Simulation summary

monoclinic HfO2 (No. 14), Sc substitutional on Hf adjacent to a Ta substitutional on Hf
functional: HSE06
net spin moment (charge +1): 1 μB
net spin moment (charge 0): 0 μB
net spin moment (charge -1): 1 μB
net spin moment (charge -2): 2 μB

tetragonal Hf2AuSi2 (No. 127)
functional: r2SCAN
resistivity times mean free path along worst axis: 28.6 ×10⁻¹⁶ Ω m²

hexagonal SrAg2Al3 (No. 191), (10-11) face, terminated by half a plane of Al over Ag
functional: r2SCAN
tensile surface stress averaged over directions: 0.6 N/m

orthorhombic Sr2Bi3 (No. 52)
functional: r2SCAN+rVV10
width of hyperbolic range: 0.00 eV
mean interband ε2 from 800 to 2500 nm: 20

tetragonal Mg2CdZnSe4 (No. 121)
functional: r2SCAN and r2SCAN+rVV10
remark: signs depend on the cell's orientation
ions' part of the Pockels coefficient (r63): 0.29 pm/V
ions' part of the Pockels coefficient (r41): 0.08 pm/V

HfZrO4 (Pc), Sc on Hf's site next to Y on Zr's site, an ordered alloy
functional: HSE06
remark: the host may rearrange around Sc_Hf–Y_Zr(+1)
transition level above valence band (+1/0): 0.71 eV
transition level below conduction band (+1/0): 4.87 eV

Ca2LaSbO6 (P21/c), holes
functional: HSE06 + spin-orbit coupling
Seebeck coefficient at 900 K (doping 1e+18 per cm³): 809 μV/K
Seebeck coefficient at 900 K (doping 1e+19 per cm³): 611 μV/K
Seebeck coefficient at 900 K (doping 1e+20 per cm³): 413 μV/K
Seebeck coefficient at 900 K (doping 1e+21 per cm³): 221 μV/K

rhombohedral MnO2 (No. 166)
functional: r2SCAN+U+rVV10
electron density of states mass: 2.0 m_e
effective density of conduction states at 300 K: 7.3e+19 per cm³
distance to the next conduction band of its spin: 0.36 eV
distance to the conduction bottom of the other spin: 0.63 eV
hole mass: 4.2 m_e
hole density of states mass: 13 m_e